{"compound": "Fe(HF2)F2", "space_group": "C2/c", "method": "r2SCAN+U+rVV10", "main component V_zz of the EFG tensor at Fe [×10²¹ V/m²]": -1.92, "EFG asymmetry (Fe)": 0.39, "main component V_zz of the EFG tensor at H [×10²¹ V/m²]": 0.96, "EFG asymmetry (H)": 0.12, "modulus of the hydrogen nuclear quadrupole coupling e²Qq/h [MHz]": 0.066, "position of the highest-frequency peak in the hydrogen NQR spectrum [MHz]": 0.052}